DFT results

## BaMg2NiZn (space group P4/mmm)
r²SCAN results
plasma energy ħω_p: 3.23 eV
vF,rms: 4.44 ×10⁵ m/s
λ × ρ0: 22.9 ×10⁻¹⁶ Ω m²
minimum plasma energy ħω_p: 3.01 eV
ωp,max: 3.64 eV
resistivity scaling figure of merit ρλ for the best axis: 18.7 ×10⁻¹⁶ Ω m²